Calculated properties

When a $\mathrm{V_{H}}$ center in C$_{19}$H$_{20}$O in Cmc2$_{1}$, orthorhombic (Wyck. 8b, frac. coords. 0.09 0.03 0.13) is calculated with r2SCAN+rVV10 with HSE06 band edges, the unpaired-spin count for q = +1 is 0.00, the unpaired-spin count for q = 0 is 1 and the unpaired-spin count for q = -1 is 0.00.

We ran r2SCAN with HSE06 band edges on a $\mathrm{V_{Mo}}$ center in MoWO$_{6}$ in Amm2, orthorhombic (remark: From another starting structure this defect rearranged the whole cell, so a lower form exists, its energies are upper limits, and its levels may be wrong) and found that its unpaired-spin count for q = +1 is 1, its unpaired-spin count for q = 0 is 0.00, its unpaired-spin count for q = -1 is 1, its unpaired-spin count for q = -2 is 2 and its unpaired-spin count for q = -6 is 0.00.

When a $\mathrm{Al_{Hf}}$ center in Hf$_{2}$Al$_{2}$Ca$_{2}$O$_{9}$ in Pbcn, orthorhombic is calculated with r2SCAN with HSE06 band edges, the unpaired-spin count for q = +2 is 1, the unpaired-spin count for q = +1 is 0.00, the unpaired-spin count for q = 0 is 1 and the unpaired-spin count for q = -1 is 0.00.

We ran r2SCAN with HSE06 band edges on a $\mathrm{La_{Sr}}$ center in double perovskite SmSr$_{2}$SbO$_{6}$ and found that its unpaired-spin count for q = +1 is 0.00, its unpaired-spin count for q = 0 is 1 and its unpaired-spin count for q = -1 is 0.00.

When a $\mathrm{N_{O}}$ center in MgBi$_{2}$O$_{4}$ in C2/m, monoclinic (4i site at (0.17, 0, 0.81)) is calculated with r2SCAN with HSE06 band edges, the unpaired-spin count for q = +3 is 0.00, the unpaired-spin count for q = +2 is 1, the unpaired-spin count for q = +1 is 0.00 and the unpaired-spin count for q = -1 is 0.00.

We ran r2SCAN with HSE06 band edges on a $\mathrm{Cr_{Ge}}$ center in hexagonal germanium(IV) oxide and found that its unpaired-spin count for q = +2 is 0.00, its unpaired-spin count for q = +1 is 1, its unpaired-spin count for q = 0 is 2 and its unpaired-spin count for q = -1 is 3.

We ran r2SCAN with HSE06 band edges on a $\mathrm{N_{P}}$ center in RuP$_{3}$ in P-1, triclinic (2i site at (0.16, 0.78, 0.34)) and found that its unpaired-spin count for q = 0 is 0.00 and its unpaired-spin count for q = -1 is 1.

We ran r2SCAN with HSE06 band edges on a $\mathrm{V_{Ge}}$ center in lutetium digermanate in P-1, triclinic (2i site at (0.3, 0.33, 0.73)) (remark: further charges may be stable) and found that its unpaired-spin count for q = -4 is 0.00.